First-principles data

Crystal; Method; Remark; Result
a-Ga0.6In0.4O1.5/GaN interface; r2SCAN with hybrid band edges; a learned potential made the glass; valence band offset (barrier for holes) 1.248 eV
largely disordered HfPt on top of a-Al2O3, with 4.5 interfacial O atoms per nm²; r2SCAN with HSE06 band edges; "a learned potential made the glass; doubtful"; hole Schottky barrier 4.315 eV
crystalline Ta3Ni on top of a-HfO2, with 7 interfacial O atoms per nm²; r2SCAN with HSE06 band edges; "a learned potential made the glass; doubtful"; hole Schottky barrier 3.927 eV
crystalline CdNb on top of a-ZrO2, with 4.5 interfacial O atoms per nm²; r2SCAN with HSE06 band edges; "a learned potential made the glass; doubtful"; hole Schottky barrier 3.97 eV
Sr3Nb on top of a-HfO2; r2SCAN with HSE06 band edges; "a learned potential made the glass; doubtful"; hole Schottky barrier 4.616 eV
Ca3Ba on amorphous HfSiO4; r2SCAN with HSE06 band edges; "a learned potential made the glass; doubtful"; hole Schottky barrier 5.11 eV
crystalline Au on top of a-ZrO2, with 7 interfacial O atoms per nm²; r2SCAN with HSE06 band edges; "a learned potential made the glass; doubtful"; hole Schottky barrier 1.154 eV
crystalline Ti3Tl on top of a-Al2O3, with 2 interfacial O atoms per nm²; r2SCAN with HSE06 band edges; "a learned potential made the glass; doubtful"; hole Schottky barrier 4.795 eV
crystalline MoTaN2 on top of a-ZrO2; r2SCAN with HSE06 band edges; "a learned potential made the glass; doubtful"; hole Schottky barrier 4.144 eV
crystalline W3MoN4 on top of a-ZrO2, with 2 interfacial O atoms per nm²; r2SCAN with HSE06 band edges; "a learned potential made the glass; doubtful"; hole Schottky barrier 3.857 eV
Ir3La on top of a-ZrO2; r2SCAN with HSE06 band edges; "a learned potential made the glass; doubtful"; hole Schottky barrier 4.07 eV
crystalline TaTiN2 on top of a-Al2O3, with 2 interfacial O atoms per nm²; r2SCAN with HSE06 band edges; "a learned potential made the glass; doubtful"; hole Schottky barrier 4.368 eV
crystalline Ru3Rh on top of a-ZrO2, with 2 interfacial O atoms per nm²; r2SCAN with HSE06 band edges; "a learned potential made the glass; doubtful"; hole Schottky barrier 3.133 eV
largely disordered Ir3Sr on top of a-ZrO2, with 4.5 interfacial O atoms per nm²; r2SCAN with HSE06 band edges; "a learned potential made the glass; doubtful"; hole Schottky barrier 3.65 eV
Pnma PdSi(111)/Cmc21 Bi2GeO5(110); r2SCAN+rVV10 with HSE06 band edges; this method failed a lab check: a barrier's change between two metals on one substrate; hole Schottky barrier 2.99 eV
Pnma NiSi(111)/Pnma PbBr2(001); r2SCAN+rVV10 with HSE06 band edges; this method failed a lab check: a barrier's change between two metals on one substrate; hole Schottky barrier 2.57 eV